1. BaPb2I6 (R-3m): rVV10 conventional cell volume (hexagonal axes, Z = 3) 1220 Å³
2. CdGa2Se3S (P1): r2SCAN+rVV10 conventional cell volume 173.0 Å³, number of atoms in the cell 7, volume per atom 24.72 Å³